When Ti2Nb2Rh (space group I4/mmm, no. 139) is calculated with DFT-r2SCAN (remark: metallic, and in good metals electrons carry most of the heat), the ratio of bulk modulus to shear modulus is 3.09, the P-wave velocity VP is 5.58 km s⁻¹, the transverse sound velocity is 2.65 km s⁻¹, the Debye sound velocity vD is 2.98 km s⁻¹, the θD is 350 K and the glass limit of κ_lat is 0.94 W m-1 K-1.